{"formula": "Ir4Ni5", "sg": "I4/mmm, #139", "xc": "r2SCAN meta-GGA", "DOS at the Fermi level (SOC included) [per eV per atom]": 1.13, "cohesive energy including spin-orbit coupling [eV/atom]": 5.37}
{"formula": "MgS2O7", "sg": "P-1", "xc": "r2SCAN meta-GGA", "formation energy per atom [eV/atom]": -1.79}
{"formula": "LiRbSnTe2", "sg": "C2/m, #12", "xc": "r2SCAN+rVV10", "avg. Bader vol. (Rb) [Å³]": 30.7, "avg. Bader vol. (Li) [Å³]": 3.9, "avg. Bader vol. (Sn) [Å³]": 32.1, "avg. Bader vol. (Te) [Å³]": 52.0}
{"formula": "BaNiNpO6", "sg": "C2, #5", "xc": "r2SCAN+U", "remark": "without LO-TO splitting", "highest Γ-point phonon frequency [cm⁻¹]": 701}
{"formula": "Ag3Ca6Zn", "sg": "P2_1/m, #11", "xc": "r2SCAN meta-GGA", "calculated bandgap energy [eV]": 0.00}
{"formula": "In2Si2O7", "sg": "C2/m", "case": "+0.8% uniaxial strain along [001]", "xc": "BEEF-vdW", "calculated bandgap energy [eV]": 3.12}
{"formula": "Al3CoNbSc", "sg": "P6_3mc, #186", "case": "(21-30) facet", "xc": "r2SCAN meta-GGA", "E_surf [J/m²]": 1.92}
{"formula": "AlCr4V", "sg": "P4/mmm, #123", "xc": "r2SCAN+SOC", "orbital magnetic moment of vanadium with spins along c [μB]": -0.026, "orbital magnetic moment of vanadium with spins along the a axis [μB]": -0.020}
{"formula": "Cl8FeIn2", "sg": "C2/m, #12", "xc": "r2SCAN+U+rVV10", "shortest In–Cl distance [Å]": 2.33, "shortest Fe–Cl distance [Å]": 2.48}
{"formula": "K4La3NpS8", "sg": "R-3m, #166", "xc": "r2SCAN+rVV10", "m*_DOS (electrons) [m₀]": 0.42, "effective density of states in the conduction band at 300 K [cm⁻³]": 6.9e+18, "energy difference from the first conduction band to the next with the same spin [eV]": 0.06, "exchange splitting between the conduction band minima of the two spin channels [eV]": 0.15, "hole effective mass mh* [m₀]": 4.0, "hole DOS effective mass [m₀]": 4.6}
{"formula": "Ag4Al5", "sg": "Cm, #8", "xc": "r2SCAN meta-GGA", "imaginary part of the interband dielectric function at 3 eV": 11, "imaginary part of the interband dielectric function at 5 eV": 2.9}
{"formula": "rhombohedral GeTe", "xc": "r2SCAN+rVV10", "αa (300 K) [10⁻⁶/K]": 17.2, "axial thermal expansivity (1/b)(db/dT) at 300 K [10⁻⁶/K]": 17.2, "αc(300 K) [10⁻⁶/K]": 8.1, "expt.": "linear thermal expansion coefficient = 23 10⁻⁶/K (298 K)"}